Simulation summary

When monoclinic C11H14Cl2O (P2_1) is calculated with r2SCAN+rVV10, the average volume per atom is 9.5 Å^3/atom.